* AlTe [R-3m]: HSE06+D3 cell volume V (hexagonal axes) 353.6 Å³, number of atoms in the cell 12, volume per atom 29.47 Å³
* Ca4Au3Zn [Pmm2]: MACE-MPA-0 (machine-learned potential) cell volume V 207.7 Å³, number of atoms in the cell 8
* monoclinic NaLi<sub>3</sub>Sr<sub>2</sub>Te<sub>4</sub> [Cm, #8]: GGA-PBEsol cell volume V 586.1 Å³, number of formula units Z 2
* monoclinic TiWNi<sub>2</sub>Si<sub>4</sub> [P2/m, #10]: PET-OMat-S (machine-learned potential) cell volume V (Z = 1) 106.9 Å³
* orthorhombic La<sub>2</sub>Pd<sub>2</sub>Ga [Immm, #71]: r²SCAN cell volume V 229.6 Å³, number of atoms in the cell 10
* BaCrFeP2O8 [R3]: r²SCAN cell volume V (hexagonal axes, 39 atoms) 472.5 Å³
* monoclinic Cd<sub>2</sub>MgZn<sub>3</sub>O<sub>6</sub> [Cm, #8]: RPBE cell volume V 342.3 Å³, number of formula units Z 2, volume per atom 14.26 Å³
* cubic BaPbAlTaO<sub>6</sub> [F-43m, #216]: MACE-MPA-0 (machine-learned potential) cell volume V 512.2 Å³, number of formula units Z 4
* monoclinic Ga<sub>3</sub>LuO<sub>6</sub> [Cm, #8]: GGA-PBE cell volume V (20 atoms) 252.7 Å³
* Zr4Se3Te5 [Pm]: r2SCAN+D3(BJ) cell volume V 347.8 Å³, number of atoms in the cell 12
* orthorhombic Ta<sub>4</sub>ReMo<sub>2</sub>Ir [Pmmm, #47]: r²SCAN cell volume V (8 atoms) 130.8 Å³, volume per atom 16.36 Å³
* Cu2Hf3Zr [Cm]: SevenNet-l3i5 (machine-learned potential) (remark: doubtful: it relaxed to a cell whose proportions differ from the given one's by over 8%) cell volume V 229.0 Å³, number of atoms in the cell 12